First-principles data

Within PBEsol, CaCo2SiPb (space group I4mm) is found to have a K<sub>0</sub> of 87 GPa.

Ca2ZrIr3 (space group P63/mmc) was studied in r2SCAN, where its electronic density of states at the Fermi level N(E<sub>F</sub>) equals 0.81 per eV per atom.

HfVFe (space group Imma) was studied in r2SCAN, where its Im ε<sub>inter</sub> at ħω = 0.5 eV equals 30, its Im ε<sub>inter</sub> at ħω = 0.75 eV equals 37, its Im ε<sub>inter</sub> at ħω = 1 eV equals 36, its Im ε<sub>inter</sub> at ħω = 1.25 eV equals 35, its Im ε<sub>inter</sub> at ħω = 1.5 eV equals 35 and its Im ε<sub>inter</sub> at ħω = 2 eV equals 32.

Within r2SCAN with HSE06 band edges, the C<sub>N</sub> defect in SrMgP<sub>3</sub>O<sub>2</sub>N<sub>5</sub> (space group P2<sub>1</sub>/c) (site 4e at 0.32 0.02 0.7) is found to have a FWHM at room temperature of the luminescence from electron capture by a centre of charge 0 of 0.77 eV.

K<sub>2</sub>MgMo<sub>2</sub>O<sub>8</sub>·2H<sub>2</sub>O (space group P-1) was studied in r2SCAN, where its computed minimum direct band gap equals 4.85 eV.

U2Fe3Si5 (space group Ibam) was studied in r2SCAN (remark: metallic, and in good metals electrons carry most of the heat), where its Pugh's ductility index (B/G) equals 1.38, its speed of longitudinal sound waves equals 5.39 km/s, its shear sound velocity equals 3.27 km/s, its average acoustic velocity equals 3.62 km/s, its T<sub>D</sub> equals 437 K and its minimum phonon thermal conductivity equals 1.1 W m⁻¹ K⁻¹.

Hf<sub>2</sub>Pt<sub>3</sub>S<sub>7</sub>Se<sub>3</sub> (space group Cm) was studied in HSE06+D3(BJ) (remark: doubtful), where its m<sub>e</sub>* equals 0.83 mₑ.

Within r2SCAN, LuAc<sub>2</sub>SbO<sub>7</sub> (space group Imma) is found to have an E<sub>form</sub> of -3.16 eV per atom.

Within r2SCAN + spin-orbit coupling, electrons in the conduction band of ordered ZnSn<sub>0.5</sub>Si<sub>0.5</sub>As<sub>2</sub> (space group I-4) is found to have a S (900 K, doping 1e+18 cm⁻³) of -488 μV/K, a S (900 K, doping 1e+19 cm⁻³) of -317 μV/K and a S (900 K, doping 1e+20 cm⁻³) of -189 μV/K.

Within PET-OMat-S (machine-learned potential), Hf2NbRu2Cu (space group P4mm) is found to have a volume of 16.6 Å3/atom.

BiGaO<sub>3</sub> (space group Pmc2<sub>1</sub>) was studied in r2SCAN, where its n(Bi 6s) per atom summed over filled states equals 1.7, its centroid of the occupied Bi 6s PDOS (E<sub>VBM</sub> = 0) equals -8.20 eV, its n(Bi 6p) per atom summed over filled states equals 1.3, its centroid of the occupied Bi 6p PDOS (E<sub>VBM</sub> = 0) equals -3.36 eV, its n(Ga 4s) per atom summed over filled states equals 0.5 and its centroid of the occupied Ga 4s PDOS (E<sub>VBM</sub> = 0) equals -5.96 eV.

Within r2SCAN, the (110) surface of A15 Ti3Ir (space group Pm-3n) (ending in half a plane of Ti over Ti and Ir) is found to have a surface relaxation Δz of the outer Ti atoms (relative to the slab center, outward positive) of -0.40 Å.